First-principles data

crystal & theory & volumetric change from elements to compound [%] & Δ$_{f}$H [eV/atom] & ΔE vs. competing phases [eV/atom] \\
\hline
Au$_{3}$In with Ga substituted for 1 of the 6 In atoms & DFT (r2SCAN) & -6.19 & -0.123 & 0.013 \\
Cu$_{2}$Al$_{3}$ with Pt substituted for 2 of the 8 Cu atoms & DFT (r2SCAN) & 3.13 & -0.429 & 0.0074 \\